Simulation summary

Q: What does r²SCAN give for Zr$_{2}$V$_{2}$C$_{3}$ (C2/m)?
A: The magnetic moment per formula unit is 0.00 μB.

Task: estimate the r²SCAN result for Ca$_{2}$Pt$_{2}$In (Immm).
Answer: total magnetic moment per formula unit 0.00 μB

Q: What does r²SCAN give for KCeCoS$_{3}$ (Cmcm)?
A: The total spin moment is 0.00 μB per formula unit.

Q: What does AM05 give for CoPt2Ni (R3m) (remark: another spin order may be lower)?
A: The total spin moment per formula unit is 3.14 μB.

Task: estimate the r²SCAN result for La4Ni3O10 (I4/mmm).
Answer: magnetic moment 3.99 μB per formula unit

Q: What does r²SCAN give for Sr3Au2Fe2O5Se2 (I4/mmm) (remark: another spin order may be lower)?
A: The total spin moment per formula unit is 9.67 μB.

Q: What does r²SCAN+rVV10 give for Tl$_{3}$VCl$_{5}$ (P6$_{3}$/mcm)?
A: The total magnetic moment per formula unit is 0.00 μB.

Task: estimate the HSE03 result for In$_{2}$MnSnTe$_{4}$ (I$\bar{4}$2m).
Answer: total magnetic moment 0.00 μB/formula unit

Q: What does r²SCAN give for ZrTl$_{2}$ (P4/mmm)?
A: The total spin moment per formula unit is 0.00 μB.

Q: What does r²SCAN+rVV10 give for monoclinic Ag$_{2}$CO$_{3}$?
A: The M$_{tot}$ per f.u. is 0.00 Bohr magnetons.

Q: What does HSE06 give for SmZnPO (R$\bar{3}$m) (remark: 4f moments left out)?
A: The total spin moment per formula unit is 0.00 μB.

Q: What does PBE give for CaNd2Te4 (R-3m) (remark: 4f moments left out)?
A: The total moment μ$_{tot}$ is 0.00 μB per formula unit.